First-principles data

Crystal	Space group	Theory	Plasma frequency [eV]	Rms Fermi velocity [×10⁵ m/s]	Resistivity times mean free path [×10⁻¹⁶ Ω m²]
Eu6In2NH	Fm-3m	r2SCAN+rVV10	1.65	1.65	37.3